| Crystal | Space group | Theory | Result |
|---|---|---|---|
| LaLuS3 | Cmcm | r²SCAN | mass per unit volume 5.76 g/cm^3; energy relative to the most stable decomposition products -17 meV/atom; cohesive energy per atom 5.87 eV/atom |
| ZrNiSi2 | Pmn21 | GGA-PBEsol | formation energy from the elements -0.73 eV/atom |